When electron transport in CuYOS in No. 129 is calculated with r2SCAN + SOC, the maximum power factor per unit relaxation time (PF/τ) for Seebeck magnitudes ≥ 100 μV/K at 900 K is 13 ×10¹⁰ W/(m K² s).

We ran DFT-LDA on Nb₄GeSiN₂ in No. 187 and found that its average volume per atom is 13.5 Å^3/atom.

We ran r2SCAN+rVV10 on amorphous Zn64In18Sn18 oxide (remark: a learned potential made the glass) and found that its mass per unit volume is 6.16 g/cm3.

When the (001) surface of wadsleyite (Mg2SiO4) in Imma (ending in half a plane of Mg4O4 over 2 O) is calculated with r2SCAN meta-GGA, the E_surf is 1.53 J/m2.

When p-type transport in PtYGe₂ in No. 71 is calculated with r2SCAN + SOC (remark: The undoped crystal's own electrons and holes change the coefficient by 10 μV/K or more up to 10²¹ per cm³ at 300 K, up to 10²¹ at 600 K and up to 10²¹ at 900 K, and the second set's often at heavier doping and lower temperature too. Those values hang on the overlap, and on giving electrons and holes the same relaxation time. HSE06 gives these bands no gap), the absolute Seebeck coefficient S(T = 300 K) at doping level N = 1e+18 cm⁻³ is 3 uV/K, the absolute Seebeck coefficient S(T = 300 K) at doping level N = 1e+19 cm⁻³ is 3 uV/K, the absolute Seebeck coefficient S(T = 300 K) at doping level N = 1e+20 cm⁻³ is 3 uV/K and the absolute Seebeck coefficient S(T = 300 K) at doping level N = 1e+21 cm⁻³ is 3 uV/K.

We ran r2SCAN meta-GGA on SrB₄O₇ (strontium tetraborate) in No. 31 and found that its electron DOS effective mass is 1.4 m_0, its effective density of states for electrons at T = 300 K is 4.1e+19 cm⁻³, its gap to the next-higher conduction band is 0.27 eV, its effective mass of holes is 5.2 m_0, its effective hole mass for density of states calculations is 10 m_0 and its effective density of states in the valence band at 300 K is 8.4e+20 cm⁻³.

We ran HSE03 on TiAl2 in P2/m and found that its calculated bandgap energy is 0.00 eV.

When Pd₃Te₄ in No. 12 is calculated with r2SCAN meta-GGA, the average Bader charge of Pd is -0.12 e and the average Bader charge of Te is 0.09 e.

We ran r2SCAN+rVV10 with HSE06 band edges on the SiO₂ (110) [I-42d]/cubic Sc₂O₃ (100) heterointerface, lattice match 3 and found that its valence band offset of SiO₂ with respect to Sc₂O₃ is -0.196 eV and its conduction band offset of SiO₂ with respect to Sc₂O₃ is 1.95 eV.

When Ag2ZnSnS4 in Pc (-0.75% biaxial strain in the (001) plane) is calculated with PET-MAD-S 1.6 (machine-learned potential), the frequency of the lowest Γ-point optical mode (negative values denote imaginary frequencies) is 27.35 cm⁻¹.

We ran r2SCAN meta-GGA on Bi₄Pt₃Rh in No. 10 and found that its average volume per atom is 22.5 Å^3/atom.

When Al₆N₅As in No. 146 (biaxial ε∥ = +0.5%, (0001) plane) is calculated with SevenNet-l3i5 (machine-learned potential), the strain-induced change in total energy is 0.630 meV per atom and the average in-plane stress (tensile positive) is 1.636 GPa.

When scheelite lutetium orthovanadate is calculated with r2SCAN meta-GGA, the reciprocal of the direction-averaged inverse hole effective mass is 2.110 m_0.

We ran r2SCAN meta-GGA on MgY₂Ca in No. 123 and found that its electric field gradient (EFG) Vzz at calcium nuclei is -1.48 ×10²¹ V/m², its ηQ(Ca) is 0.00, its Ca quadrupolar coupling constant CQ (absolute value) is 1.46 MHz, its maximum calcium nuclear quadrupole resonance (NQR) frequency is 0.313 MHz, its electric field gradient (EFG) Vzz at yttrium nuclei is 0.43 ×10²¹ V/m² and its ηQ(Y) is 0.00.

When Sc₄Sr₃O₉ in No. 146 is calculated with HSE06 hybrid DFT, the calculated minimum direct band gap is 5.17 eV, the theoretical density is 4.46 g/cm3 and the energy relative to competing phases is 37 meV per atom.

When MgB₂O₇H₆ in No. 86 is calculated with r2SCAN meta-GGA, the electric field gradient (EFG) Vzz at magnesium nuclei is 0.77 ×10²¹ V/m², the ηQ(Mg) is 0.74, the Mg quadrupolar coupling constant CQ (absolute value) is 3.70 MHz, the maximum magnesium nuclear quadrupole resonance (NQR) frequency is 1.02 MHz, the electric field gradient (EFG) Vzz at boron nuclei is 0.36 ×10²¹ V/m² and the ηQ(B) is 0.90.

When F-43m AlP(110) on R3c BiAlO3(11-20) is calculated with r2SCAN+rVV10, the shortest distance across the interface is 1.75 angstrom.

When (NH₄)₂PaF₇ (ammonium heptafluoroprotactinate) in No. 14 is calculated with r2SCAN+rVV10, the shear modulus is 14.5 GPa, the modulus of elasticity in tension is 38.8 GPa, the transverse contraction ratio is 0.34, the theoretical density is 4.11 g/cm3, the hydrostatic bulk modulus is 38.5 GPa and the Ranganathan–Ostoja-Starzewski anisotropy index is 1.2.

We ran r2SCAN meta-GGA on BiLa₆O₁₂ in No. 148 and found that its site magnetic moment (max.) is 0.16 μB, its magnetisation μ0M is 0.04 T, its absolute spin polarisation at the Fermi level is 99 % and its energy of the lowest non-ferromagnetic order relative to the ferromagnetic state is 11 meV per magnetic atom.

We ran r2SCAN meta-GGA on U₃MnLi₄Se₈ in No. 166 and found that its average volume per atom is 23.3 Å^3/atom.

When HgPd₅As in No. 123 is calculated with r2SCAN meta-GGA, the interband imaginary permittivity ε″ at 3 eV is 11 and the interband imaginary permittivity ε″ at 5 eV is 5.0.

When the (111) surface of Cr2Pt6B in Fm-3m (9.2 Å film) is calculated with MACE-MPA-0 (machine-learned potential), the E_surf is 1.42 J/m2.

We ran DFT-LDA on GaNiW₄C₂ in No. 187 (remark: doubtful: the average over energy may be far from the value at the Fermi level itself, and can even change the other way) and found that its density of states within about 0.2 eV of the Fermi energy is 0.657 states/eV per atom.

When Sb2AsSe2 in C2/m (at 300 K) is calculated with r2SCAN+rVV10, the κL ∥ a (within one 100 nm grain) is 0.53 W m-1 K-1, the single-grain lattice thermal conductivity κl (b axis, 100 nm grain) is 2.8 W m-1 K-1 and the κL ∥ c (within one 100 nm grain) is 0.65 W m-1 K-1.